Calculated properties

Q: What does r2SCAN give for Bi6SeO12 (R-3, no. 148) (at 300 K)?
A: The lattice thermal conductivity κL is 1.6 W/mK, the monoisotopic lattice thermal conductivity is 1.6 W/mK, the lattice thermal conductivity at a crystallite size of 100 nm is 1.4 W/mK, the lattice heat diffusivity is 0.72 mm²/s, the volumetric heat capacity at constant volume is 2.29 MJ/(m³ K) and the heat-capacity-weighted anharmonic linewidth-to-frequency ratio in percent is 4.8.